DFT results

Sc₆Rh₇Ga₁₆ [Fm3̄m, No. 225]
functional: r2SCAN meta-GGA
plasma frequency: 1.76 eV
rms Fermi velocity: 1.89 ×10⁵ m/s
resistivity times mean free path: 40.2 ×10⁻¹⁶ Ω m²

FrY2CuS4 [Cmcm]
functional: r2SCAN shifted to the HSE06 gap
calculated onset above band gap: 1.36 eV
onset of direct absorption at 10 per μm: 3.52 eV
direct absorption at 589 nm: 0.40 per μm
efficiency of an ideal solar cell 0.5 μm thick by direct absorption: 9.8 %

Na₃Ca₂TaS₆ [C2/m, No. 12]
functional: r2SCAN meta-GGA
energy of formation: -1.7 eV per atom

NbO-type molybdenum mononitride
functional: DFT (PBEsol)
calculated band gap: 0.0 eV
experimental value: MoN (hexagonal, ordered, P63mc): band gap 0 eV (a metal, no gap)

Rb₃Ce₃NpS₈ [R3̄m, No. 166]
functional: r2SCAN+rVV10
other spins edge below the valence band top: 2.02 eV
other spins edge above the conduction band bottom: 0.77 eV

Fe₃In [Pm3̄m, No. 221]
functional: r2SCAN meta-GGA
largest atomic moment: 2.77 μB
magnetisation: 1.62 T
size of the spin polarisation at Fermi level: 37 %
lead of parallel spins over the best other order: 129 meV per magnetic atom

Sc₄ZrPt₅ [P4/mmm, No. 123]
functional: r2SCAN meta-GGA
electrons per atom (filled shells, Sc 3d): 1.8
band centre from the Fermi level (filled shells, Sc 3d): -3.09 eV
electrons per atom (filled shells, Zr 4d): 3.0
band centre from the Fermi level (filled shells, Zr 4d): -3.08 eV
electrons per atom (filled shells, Pt 5d): 9.0
band centre from the Fermi level (filled shells, Pt 5d): -3.89 eV

dilithium manganese silicate (Li₂MnSiO₄) [Pc, No. 7], T = 600 K
functional: r2SCAN+U
lattice thermal conductivity (a): 4.1 W/(m K)
lattice thermal conductivity (b): 3.3 W/(m K)
lattice thermal conductivity (c): 3.7 W/(m K)

Hg₂AsF₆ [C2/m, No. 12]
functional: r2SCAN+rVV10
permittivity at 633 nm (ε1): -0.10
permittivity at 633 nm (ε2): 0.16

BaAu₂O₂ [I4₁/amd, No. 141]
functional: DFT (PBEsol)
mean electron mass: 0.31 electron masses

C12H10CoN8 [P-1]
functional: r2SCAN+rVV10
bulk over shear modulus: 2.09
longitudinal sound speed: 3.88 km/s
transverse sound speed: 2.10 km/s
mean sound speed: 2.34 km/s
Debye temperature: 324 K
minimum lattice thermal conductivity: 0.97 W/(m K)

beta-trisilicon tetranitride [P6₃/m, No. 176], oxygen–oxygen complex (O_N–O_N)
functional: HSE06 hybrid DFT
binding energy (positive if they attract) (Fermi level at the valence band's top): -0.54 eV
binding energy (positive if they attract) (Fermi level at mid-gap): -0.54 eV

HfW [Fd3̄m, No. 227]
functional: OFR2
density of states within about 0.2 eV of the Fermi level: 1.081 states/eV per atom
mean Fermi velocity: 5.451 10⁵ m/s

Zr₀.₇₅Sc₀.₂₅B₁₂ [Fm3̄m, No. 225], random mixed crystal
functional: r2SCAN meta-GGA
volume: 8 Å³ per atom

P63/mmc InSe(0001) on Fm-3m GeTe(111)
functional: r2SCAN+rVV10 with HSE06 band edges
valence offset (film less substrate): -1.17 eV
conduction offset (film less substrate): -0.33 eV

Ta5Mo [P4/mmm]
functional: MACE-MPA-0 (machine-learned potential)
elastic constant C44: 37.63 GPa
Poisson's ratio (Hill average): 0.400
longitudinal speed of sound in a polycrystal: 4.259 km/s
transverse speed of sound in a polycrystal: 1.737 km/s
elastic Debye temperature: 224.1 K